We ran r²SCAN+rVV10 on triclinic Rb2AuBr2Cl2 [P-1, triclinic] and found that its electron band mass is 8.70 m_e. We ran DFT-r2SCAN on La5Sn3P [P63/mcm] and found that its La 5d PDOS at EF (states/eV/La atom) is 0.18, its La 4f PDOS at EF (states/eV/La atom) is 0.011, its Sn 5s PDOS at EF (states/eV/Sn atom) is 0.003, its Sn 5p PDOS at EF (states/eV/Sn atom) is 0.053 and its P 3p PDOS at EF (states/eV/P atom) is 0.019. When orthorhombic hafnium lead oxide HfPb3O8 [Immm, orthorhombic] is calculated with DFT-r2SCAN (remark: doubtful: the cell and its end members may not have kept one structure), the mixing energy relative to PbO2 and HfO2 in the P42/mnm structure is 19.32 meV atom⁻¹. We ran DFT-r2SCAN on MgAg6Al6 [P6/mmm] and found that its zz component of the Mg electric-field-gradient tensor in its principal axis system is -0.08 ×10²¹ V/m², its EFG asymmetry parameter η at the Mg site is 0.00, its magnitude of CQ(Mg) is 0.405 MHz, its highest zero-field quadrupole resonance frequency of the Mg nuclei is 0.122 MHz, its zz component of the Al electric-field-gradient tensor in its principal axis system is 0.45 ×10²¹ V/m² and its EFG asymmetry parameter η at the Al site is 0.71. When tetragonal TbNiBC [P4/nmm, tetragonal] is calculated with DFT-r2SCAN, the mean atoms-in-molecules (AIM) basin volume for Tb is 14.6 Å3, the mean atoms-in-molecules (AIM) basin volume for Ni is 11.9 Å3, the mean atoms-in-molecules (AIM) basin volume for B is 6.5 Å3 and the mean atoms-in-molecules (AIM) basin volume for C is 15.5 Å3. We ran r²SCAN+rVV10 on the YCu5(0001) (P6/mmm)/Pd(111) (Fm-3m) interface, fit 2 and found that its work of separation W_sep is 4.63 J/m^2, its minimum interfacial distance is 2.58 Å and its contact potential is -1.20 eV. We ran DFT-r2SCAN on orthorhombic intermetallic BaCa5Mg6 [Cmmm, orthorhombic] and found that its mean atoms-in-molecules (AIM) basin volume for Ba is 34.0 Å3, its mean atoms-in-molecules (AIM) basin volume for Ca is 18.9 Å3 and its mean atoms-in-molecules (AIM) basin volume for Mg is 44.6 Å3. We ran DFT-r2SCAN on cubic ordered Hf0.5Zr0.5Ni2 [F-43m, cubic] and found that its enthalpy of formation is -0.4 eV/atom. When Hf3VN4 [R-3m] is calculated with r²SCAN+rVV10, the average DOS within approximately ±0.4 eV of the Fermi level is 0.410 states/eV per atom. We ran PET-OMat-S (machine-learned potential) on hexagonal intermetallic Hf6SnBi2 [P-62m, hexagonal] and found that its elastic modulus C44 is 42.92 GPa, its Poisson's ratio (Voigt–Reuss–Hill average) is 0.373, its longitudinal acoustic velocity (polycrystalline average) is 3.373 km s⁻¹, its polycrystalline shear wave velocity is 1.518 km s⁻¹ and its Debye temperature from elastic wave velocities is 178.9 K. When ScIn2VO6 [R3] is calculated with r²SCAN+U, the average frequency weighted by the Sc partial VDOS is 282 1/cm, the average frequency weighted by the In partial VDOS is 167 1/cm, the average frequency weighted by the V partial VDOS is 287 1/cm and the average frequency weighted by the O partial VDOS is 418 1/cm. We ran DFT-r2SCAN on monoclinic NaLaScTaO6 [Pc, monoclinic] and found that its shear elastic modulus is 85 GPa and its Young's modulus of elasticity is 217 GPa.